DFT results

Calculations on orthorhombic In$_{2}$O$_{3}$ (Pbca, #61) with GGA-PBE yield a conventional cell volume (40 atoms) of 521.1 Å³.

With r²SCAN, we obtain for tetragonal CaAuZn$_{2}$Si (I4mm, #107) a conventional cell volume (Z = 2) of 186.5 Å³.

Calculations on rhombohedral Ga$_{2}$In$_{5}$As$_{2}$Sb$_{5}$ (R3m, #160) with r²SCAN yield a conventional cell volume (hexagonal axes, 42 atoms) of 1322 Å³.

With r2SCAN+rVV10, we obtain for orthorhombic CdZn$_{2}$Te$_{3}$ (Cmc2$_{1}$, #36) a conventional cell volume (24 atoms) of 724.6 Å³.

With r²SCAN, we obtain for hexagonal CaCdPb (P$\bar{6}$2m, #189) a conventional cell volume of 249.8 Å³, a number of atoms in the cell of 9 and a volume per atom of 27.75 Å³.

Calculations on rhombohedral AgCr$_{2}$Te$_{3}$I (R$\bar{3}$m, #166) with r²SCAN yield a conventional cell volume (hexagonal axes, 42 atoms) of 1184 Å³.

With r2SCAN+rVV10, we obtain for tetragonal CrNi$_{5}$ (P4/mmm, #123) a conventional cell volume (Z = 1) of 63.02 Å³.

Calculations on rhombohedral Na$_{3}$AuNb$_{2}$O$_{4}$ (R$\bar{3}$m, #166) with r²SCAN yield a conventional cell volume (hexagonal axes, Z = 3) of 375.6 Å³.

Calculations on cubic SrB$_{3}$C$_{3}$ (Pm$\bar{3}$n, #223) with r²SCAN yield a conventional cell volume (14 atoms) of 115.8 Å³.

Calculations on tetragonal NiGe$_{2}$O$_{6}$ (P4$_{2}$/mnm, #136) with r²SCAN yield a conventional cell volume of 164.5 Å³ and a number of atoms in the cell of 18.

Calculations on orthorhombic YSc$_{2}$InN$_{4}$ (Pmm2, #25) with rSCAN yield a conventional cell volume (Z = 1) of 100.3 Å³.

Calculations on trigonal RhPtSb$_{2}$ (P$\bar{3}$m1, #164) with BEEF-vdW yield a conventional cell volume of 83.44 Å³ and a number of formula units Z of 1.

Calculations on tetragonal BaZnPb$_{6}$ (P4/mmm, #123) with r²SCAN yield a conventional cell volume of 267.3 Å³ and a number of atoms in the cell of 8.

With GGA-PBE, we obtain for tetragonal BaNiSn$_{3}$ (I4mm, #107) a conventional cell volume of 262.0 Å³ and a number of formula units Z of 2.

With r²SCAN, we obtain for monoclinic Mg$_{5}$Ir$_{2}$O$_{5}$(BO$_{3}$)$_{2}$ (C2/m, #12) a conventional cell volume (Z = 2) of 391.6 Å³.

With MACE-MPA-0+D3(BJ) (machine-learned potential), we obtain for ScTeBr (C2/m) a conventional cell volume of 412.8 Å³ and a number of formula units Z of 4.